Calculated properties

Compound, Symmetry, Case, Theory, Remark, Result
octalithium silicate(21-30) surface, "P6₃cm, no. 185", "LiO (out of Li₂O) termination above LiO (out of Li₂O), Li (out of Li₂O), Li₃O₃, Li (out of Li₂O) and Li, from the bulk band edges", HSE06, -, surface ionization energy 6.00 eV
titanium monoxide (20-1) (C2/m) on copper aluminum ditelluride (110) (I-42d), -, -, r2SCAN+rVV10, this method failed a lab check: work of separation, work of separation 1.19 J/m²
KNbO3, Pm-3m, +0.5% uniaxial strain along [001], HISS, -, calculated smallest direct gap 4.291 eV; median energy of the optical transitions 7.525 eV
Pd₇Bi₃, "C2/m, no. 12", -, r2SCAN, -, volume 18.1 Å³/atom
BaYb₂Sb₂, "P-3m1, no. 164", -, r2SCAN+rVV10, -, interband ε2 (3 eV) 8.5; interband ε2 (5 eV) 6.4
ordered Ba₀.₅Sr₀.₅MgSi, "P4mm, no. 99", uniaxially strained by -1.2% along [100], PBEsol, -, volume 26.1 Å³/atom
thallium bismuth diselenide, "R3m, no. 160", -, HISS, -, calculated band gap 0.94 eV
Zr₄CoSi₄, "C2/m, no. 12", -, PBEsol, -, formation energy -1.00 eV/atom
Li3TeSe3Cl, R3m, -, r2SCAN+rVV10, -, electron effective mass 0.42 m_e
Ca₅AgZn₄, "P4/mmm, no. 123", -, r2SCAN, -, bulk modulus 37 GPa
double perovskite Ca₂GaTaO₆, -, mobile electrons, r2SCAN+SOC, -, Seebeck coefficient at 900 K (doping 1e+18 per cm³) -805 μV/K; Seebeck coefficient at 900 K (doping 1e+19 per cm³) -606 μV/K; Seebeck coefficient at 900 K (doping 1e+20 per cm³) -409 μV/K; Seebeck coefficient at 900 K (doping 1e+21 per cm³) -216 μV/K
LaRhGe, "P4/nmm, no. 129", -, PET-OMat-S (machine-learned potential), without LO-TO splitting, highest zone-center phonon 209 cm-1